First-principles data

RbPaIrO₆ (space group Imma) by r2SCAN -> total spin moment 0.00 μB per formula unit
La₃SiO₂N₃ (space group Fmm2) by r2SCAN -> total magnetic moment 0.00 μB per formula unit
SrFeOsO₆ (space group P312) by LDA (remark: doubtful) -> total magnetic moment 0.08 μB/formula unit
FeIn₂Se₄ (space group I4̄2m) by TM (remark: other calculations of this phase find no net moment) -> total magnetic moment per formula unit 4.00 μB